| Formula | Space group | Functional | Result |
|---|---|---|---|
| LaCoNS | P63mc | r2SCAN+rVV10 | unit cell volume 144.4 Å³; number of atoms in the cell 8 |
| L12 Pt₃Ti | No. 221 | PBEsol+D3(BJ) | unit cell volume 57.53 Å³; number of atoms in the cell 4; volume per atom 14.38 Å³ |
| CrWNb₂N₄ | No. 38 | PET-OMat-S (machine-learned potential) | unit cell volume (16 atoms) 164.0 Å³ |
| VSbO₃ | No. 62 | r2SCAN+rVV10 | unit cell volume (Z = 4) 232.0 Å³; volume per atom 11.60 Å³ |
| Ni₃Ca₂O₈ | No. 12 | DFT (PBEsol) | unit cell volume 285.6 Å³; number of formula units Z 2 |
| VU₂C₃ | No. 166 | DFT (r2SCAN) | unit cell volume (hexagonal axes, Z = 3) 225.0 Å³ |
| Zn₂SrCl₄F₂ | No. 12 | DFT (PBEsol) | unit cell volume 381.6 Å³; number of formula units Z 2; volume per atom 21.20 Å³ |
| Ca₂SrBaO₂Te₂ | No. 156 | DFT (r2SCAN) | unit cell volume (8 atoms) 237.0 Å³ |
| C2H6N10O2 | P-1 | vdW-DF3-opt2 | unit cell volume (Z = 1) 172.3 Å³ |
| GaF₃ | No. 221 | DFT (PBEsol) | unit cell volume (Z = 1) 55.81 Å³ |
| PtLaGe₂ | No. 63 | DFT (PBEsol) | unit cell volume 330.3 Å³; number of atoms in the cell 16 |
| Ge₃TeSe₂ | No. 156 | optB86b-vdW | unit cell volume 145.9 Å³; number of formula units Z 1 |
| MoNb₇ | No. 123 | r2SCAN+D3(BJ) | unit cell volume (8 atoms) 138.8 Å³; volume per atom 17.35 Å³ |
| Rh | Fm-3m | DFT (r2SCAN) | unit cell volume (4 atoms) 54.88 Å³ |
| elpasolite InAgCs₂Cl₆ | - | PET-MAD-S 1.6+D3(BJ) (machine-learned potential) | unit cell volume (Z = 4) 1142 Å³ |
| AlPS₄ | No. 111 | optB86b-vdW | unit cell volume (Z = 1) 153.5 Å³ |
| WMnP2 | P21/m | DFT (r2SCAN) | unit cell volume 112.9 Å³; number of formula units Z 2 |
| (HCl)(HI) | Cm | r2SCAN+rVV10 | unit cell volume 191.0 Å³; number of atoms in the cell 8; volume per atom 23.87 Å³ |
| WCdN₂ | No. 194 | DFT (r2SCAN) | unit cell volume (Z = 2) 101.0 Å³ |
| Hf₃Sr₂S₈ | No. 12 | r2SCAN+rVV10 | unit cell volume (Z = 2) 655.7 Å³; volume per atom 25.22 Å³ |
| transjordanite (Ni₂P) | - | rVV10 | unit cell volume (9 atoms) 103.0 Å³ |
| InK₂CsCl₆ | No. 146 | DFT (PBEsol) | unit cell volume (hexagonal axes) 1014 Å³; number of atoms in the cell 30 |
| HfCsF₃ | No. 221 | DFT (r2SCAN) | unit cell volume (5 atoms) 85.43 Å³; volume per atom 17.09 Å³ |
| PbCdSr₄P₂As₂ | No. 6 | DFT (PBEsol) | unit cell volume (Z = 1) 288.7 Å³ |